Calculated properties

[PBEsol+DMFT] Ta2CrAg intermetallic (P4/mmm): Sommerfeld coefficient = 8.300 mJ/(mol K²)
[PBEsol+DMFT] NbCoNiAl intermetallic (F-43m), -1% isotropic strain within the (001) plane: Sommerfeld coefficient = 17.788 mJ/(mol K²)